Calculated properties

r²SCAN predicts that tetragonal ScTiGe in P4/nmm has a total spin moment per formula unit of 0.54 μB.
r2SCAN+rVV10 gives tetragonal Ba$_{5}$CdZn$_{2}$ in I4/mcm (remark: the magnetic order is undecided) a net moment per formula unit of 0.55 μB.
LDA gives tetragonal Zr$_{2}$Fe in I4/mmm a net magnetic moment of 0.34 μB per formula unit.
r2SCAN+rVV10 predicts that hexagonal NbTeF$_{2}$ in P6/mmm has a magnetic moment of 0.00 μB per formula unit.
HSE06 gives trigonal Ac$_{4}$Ni$_{4}$Hf$_{3}$Sn$_{4}$F$_{8}$ in P3m1 a magnetic moment of 0.00 μB/formula unit.
LDA predicts that orthorhombic PtCo$_{2}$PdNi$_{4}$ in Pmmm (remark: another spin order may be lower) has a total moment μ$_{tot}$ of 6.73 μB per formula unit.
LDA gives CrMnS2 in Imm2 (remark: another spin order may be lower) a magnetic moment of 6.69 μB/formula unit.
r²SCAN predicts that B19 TiPd in Pmma has a magnetic moment of 0.00 μB per formula unit.
r2SCAN+U predicts that PuTiO3Cl in C2/m has a net magnetic moment of 5.00 μB/formula unit.
PBEsol gives orthorhombic MgIrGa in Pnma a net moment of 0.00 μB/formula unit.
r2SCAN+rVV10 gives wurtzite-derived MgGeN$_{2}$ a magnetic moment of 0.00 μB per formula unit.
TM gives CeSeF in P4/nmm (remark: other calculations of this phase find no net moment) a magnetic moment of 0.99 μB/formula unit.
PBEsol gives trigonal K$_{2}$RhF$_{6}$ in P-3m1 (remark: other calculations of this phase find no net moment) a total magnetic moment of 1.00 μB/formula unit.
PBE predicts that cubic YNbFe$_{4}$ in F-43m has a total spin moment of 5.8 μB per formula unit.
r²SCAN predicts that tetragonal Hf$_{4}$TaN$_{4}$ in I4/m has a magnetic moment of 0.00 μB per formula unit.
LDA predicts that Heusler MnNi$_{2}$Sb in Fm-3m has a total magnetic moment of 4.0 μB/formula unit.
PBE predicts that tetragonal MoNi$_{4}$Pd$_{4}$ in I4/mmm has a net moment per formula unit of 0.00 μB.
r²SCAN gives orthorhombic Yb$_{5}$Si$_{4}$ in Pnma a magnetic moment of 2.0 μB/formula unit.
r2SCAN+rVV10 predicts that orthorhombic Cs$_{4}$Te$_{3}$Se in Cmmm has a total moment μ$_{tot}$ of 0.00 μB per formula unit.
rev-vdW-DF2 predicts that rhombohedral Ba$_{2}$SnSbN in R3m has a total spin moment per formula unit of 0.00 μB.
r2SCAN+U predicts that triclinic Sr$_{4}$CoMn$_{2}$O$_{9}$ in P1 has a total magnetic moment of 1.00 μB per formula unit.
r²SCAN gives rhombohedral Na$_{4}$Cr$_{3}$VSe$_{8}$ in R-3m a total spin moment per formula unit of 11.00 μB.
r²SCAN gives MgZr3Al3 in P-6m2 a net magnetic moment of 0.00 μB/formula unit.
LDA predicts that orthorhombic CrAsTe in Pca2$_{1}$ has a total magnetic moment of 3.0 μB/formula unit.
WC gives TiAs in P-6m2 (remark: another spin order may be lower) a net magnetisation per formula unit of 0.75 μB.
r²SCAN gives tetragonal Ni$_{11}$Fe$_{4}$S$_{16}$ in I-42m a magnetic moment per formula unit of 0.06 μB.
r²SCAN gives orthorhombic V$_{12}$CoAl$_{3}$ in Pmmm (remark: the magnetic order is undecided) a net moment of 0.00 μB/formula unit.
r2SCANh predicts that CuAu-I ordered InGaAs$_{2}$ in P-4m2 has a magnetic moment of 0.00 μB per formula unit.
r2SCAN+rVV10 predicts that orthorhombic Ca$_{2}$AlF$_{7}$ in Pnma has a total magnetic moment of 0.00 μB per formula unit.
r²SCAN predicts that trigonal NaVWO$_{6}$ in P312 has a magnetic moment of 0.00 μB/formula unit.
r²SCAN predicts that orthorhombic TaMnB$_{3}$ in Cmcm has a total magnetic moment of 0.00 μB per formula unit.
r2SCAN+U+rVV10 predicts that rhombohedral Ba$_{3}$NiO$_{4}$ in R-3 has a magnetic moment of 0.00 μB/formula unit.